Simulation summary

[r2SCAN] Tl2ZnSnS4 (thallium zinc tin sulfide) (I-42m, no. 121): cell volume V = 401.0 Å³, number of formula units Z = 2
[non-SCC DFTB (tight binding)] α-quartz SiO2 (P3221): cell volume V = 110.6 Å³, number of formula units Z = 3, volume per atom = 12.29 Å³
[PBEsol] Al4N3P (Pmm2): cell volume V (Z = 1) = 98.87 Å³
[MACE-MPA-0 (machine-learned potential)] La-Zn compound LaZn2 (Imma, no. 74): cell volume V = 272.9 Å³, number of atoms in the cell = 12
[PBEsol] La-Fe-Sn compound LaFeSn3 (I4mm, no. 107): cell volume V (10 atoms) = 232.6 Å³
[PBE] WMoO6 (Amm2): cell volume V = 231.4 Å³, number of formula units Z = 2, volume per atom = 14.46 Å³
[PBEsol] AuInS2 (I-42d): cell volume V (Z = 4) = 377.6 Å³
[HSE06] GeVO4 (Cmcm, no. 63): cell volume V = 271.9 Å³, number of atoms in the cell = 24, volume per atom = 11.33 Å³